Simulation summary

We ran DFT-r2SCAN on the (100) surface of Zn6S5Te in C2 (11.6 Å film) and found that its surface IP is 5.9 eV. When the (01-12) facet of MoF3 in R-3c, #167 (terminated by half a plane of F over F and Mo, from the bulk band edges) is calculated with DFT-HSE06, the surface IP is 7.0 eV. We ran DFT-r2SCAN on the (10-11) surface of Ba7CaIr2O12 in R32 (ending in O over 2 Ba, from the bulk band edges) (remark: The ionisation energy lies outside the usual range, so it may be wrong) and found that its surface IP is 1.7 eV. When the (100) facet of Sr6GeO8 in Fm-3m, #225 (terminated by Sr2GeO4 over O, from the bulk band edges) is calculated with DFT-HSE06, the surface IP is 4.8 eV. When the (010) facet of CaKBr3 in Pnma, #62 (terminated by Br over Ca, from the bulk band edges) is calculated with r²SCAN+rVV10, the surface IP is 7.0 eV. We ran DFT-r2SCAN on the (100) facet of SmOBr in P4/nmm, #129 (d_slab = 3.9 Å) and found that its surface IP is 6.5 eV. We ran DFT-PBEsol on the (010) facet of NbYO4 in P2/c, #13 (d_slab = 5.4 Å) and found that its surface IP is 7.0 eV. We ran DFT-HSE06 on the (11-1) facet of GaAgTeSe in Cc, #9 (terminated by Se over Ga, from the bulk band edges) and found that its surface IP is 5.8 eV. We ran DFT-r2SCAN on the (100) facet of NaGdAg3Ir3S8O32 in C2, #5 and found that its surface IP is 6.1 eV. We ran r²SCAN+rVV10 on the (10-10) facet of ordered Cd0.5Zn0.5Se in P3m1, #156 (terminated by CdSe over ZnSe, from the bulk band edges) and found that its surface IP is 5.7 eV. When the (100) surface of TiSnO3 in P21/m (ending in Sn over O, from the bulk band edges) is calculated with r²SCAN+rVV10, the surface IP is 5.3 eV. When the (11-1) surface of Cd2Zn2Te3Se in C2 (ending in Te over CdZn, from the bulk band edges) is calculated with DFT-HSE06, the surface IP is 5.7 eV. We ran r²SCAN+rVV10 on the (0001) facet of Ti6ThS14 in R-3, #148 and found that its surface IP is 6.5 eV. When the (011) facet of MoCuF6 in P-1, #2 (terminated by half a plane of Cu over F, from the bulk band edges) is calculated with DFT-HSE06, the surface IP is 7.8 eV. We ran DFT-r2SCAN on the (100) facet of Sc2RbF7 in Cmmm, #65 and found that its surface IP is 9.3 eV. We ran DFT-r2SCAN on the (101) facet of Nb2Bi4O11 in P-1, #2 (terminated by 2 O (out of BiO2) over Bi (out of BiO2) and Bi, from the bulk band edges) and found that its surface IP is 5.7 eV. We ran DFT-HSE06 on the (001) facet of CuBiLa2S5 in Pnma, #62 (terminated by Cu over S, from the bulk band edges) and found that its surface IP is 5.5 eV. We ran DFT-r2SCAN on the (110) facet of AlCu2BS4 in I-4, #82 (terminated by S over CuAl, from the bulk band edges) and found that its surface IP is 5.5 eV. When the (11-20) facet of Ga2Zn2O5 in R3m, #160 is calculated with DFT-r2SCAN, the surface IP is 6.3 eV. We ran r²SCAN+U+rVV10 on the (10-14) facet of CuNO3 in R-3c, #167 and found that its surface IP is 5.7 eV. We ran DFT-HSE06 on the (11-26) facet of TaLiF6 in R-3, #148 (terminated by F over 2 F, from the bulk band edges) and found that its surface IP is 12.1 eV. When the (110) facet of ZnSr2PAs in Cmc21, #36 (d_slab = 4.1 Å) is calculated with HISS, the surface IP is 3.6 eV. We ran DFT-HSE06 on the (101) facet of AlAg2BS4 in I-4, #82 (terminated by Ag over S, from the bulk band edges) and found that its surface IP is 6.1 eV. When the (100) surface of ZrNbO4 in C2/m (ending in O over Nb, O and O, from the bulk band edges) is calculated with DFT-r2SCAN, the surface IP is 4.2 eV.